We ran r2SCAN+rVV10 on glassy Ge2Sb2Se5 (remark: a learned potential made the glass) and found that its site-averaged Ge Born charge is 2.22 e, its site-averaged Sb Born charge is 2.45 e and its site-averaged Se Born charge is -1.86 e.

We ran r2SCAN+rVV10 on glassy Zn-Ga-W-O (cation ratio Zn:Ga:W = 61:26:13) (remark: a learned potential made the glass) and found that its site-averaged Ga Born charge is 2.91 e, its site-averaged O Born charge is -1.98 e, its site-averaged W Born charge is 5.04 e and its site-averaged Zn Born charge is 2.19 e.

We ran r2SCAN+rVV10 on glassy Hf-Si-Lu-Al-O (cation ratio Hf:Si:Lu:Al = 50:23:16:11) (remark: a learned potential made the glass) and found that its site-averaged Al Born charge is 2.88 e, its site-averaged Hf Born charge is 4.68 e, its site-averaged Lu Born charge is 3.66 e, its site-averaged O Born charge is -2.16 e and its site-averaged Si Born charge is 3.45 e.

We ran r2SCAN+rVV10 on glassy Ti-Ga-La-Hf-O (cation ratio Ti:Ga:La:Hf = 65:13:12:10) (remark: a learned potential made the glass) and found that its site-averaged Ga Born charge is 3.41 e, its site-averaged Hf Born charge is 5.37 e, its site-averaged La Born charge is 4.49 e, its site-averaged O Born charge is -2.55 e and its site-averaged Ti Born charge is 5.04 e.

When glassy Si27.4B14.1O24N34.6 is calculated with r2SCAN+rVV10 (remark: a learned potential made the glass), the site-averaged B Born charge is 2.12 e, the site-averaged N Born charge is -2.13 e, the site-averaged O Born charge is -1.83 e and the site-averaged Si Born charge is 3.23 e.

We ran r2SCAN+rVV10 on glassy silicon-nitrogen-oxygen-hydrogen (30 at.% Si, 17 at.% N, 10 at.% O and 43 at.% H, 2.040 g/cm3) (remark: a learned potential made the glass) and found that its site-averaged H Born charge is -0.41 e, its site-averaged N Born charge is -2.30 e, its site-averaged O Born charge is -1.93 e and its site-averaged Si Born charge is 2.54 e.

When amorphous Ge44As21Se35 is calculated with r2SCAN+rVV10 (remark: a learned potential made the glass), the site-averaged As Born charge is -0.44 e, the site-averaged Ge Born charge is 1.72 e and the site-averaged Se Born charge is -1.95 e.

When glassy Y-Si-O (cation ratio Y:Si = 71:29) is calculated with r2SCAN+rVV10 (remark: a learned potential made the glass), the site-averaged O Born charge is -2.15 e, the site-averaged Si Born charge is 3.11 e and the site-averaged Y Born charge is 3.70 e.

We ran r2SCAN+rVV10 on glassy Ta-Al-Zr-O (cation ratio Ta:Al:Zr = 68:25:7) (remark: a learned potential made the glass) and found that its site-averaged Al Born charge is 3.26 e, its site-averaged O Born charge is -2.31 e, its site-averaged Ta Born charge is 5.79 e and its site-averaged Zr Born charge is 5.38 e.

We ran r2SCAN+rVV10 on glassy IGZO (Zn:In:Ga = 62:24:14) (remark: a learned potential made the glass) and found that its site-averaged Ga Born charge is 2.88 e, its site-averaged In Born charge is 3.20 e, its site-averaged O Born charge is -2.08 e and its site-averaged Zn Born charge is 2.10 e.

When glassy Hf-Lu-Ti-O (cation ratio Hf:Lu:Ti = 64:30:6) is calculated with r2SCAN+rVV10 (remark: a learned potential made the glass), the site-averaged Hf Born charge is 4.90 e, the site-averaged Lu Born charge is 3.79 e, the site-averaged O Born charge is -2.45 e and the site-averaged Ti Born charge is 4.59 e.

We ran r2SCAN+rVV10 on glassy Zn-Mg-In-Ga-O (cation ratio Zn:Mg:In:Ga = 31:30:29:10) (remark: a learned potential made the glass) and found that its site-averaged Ga Born charge is 2.83 e, its site-averaged In Born charge is 3.11 e, its site-averaged Mg Born charge is 2.02 e, its site-averaged O Born charge is -2.04 e and its site-averaged Zn Born charge is 2.06 e.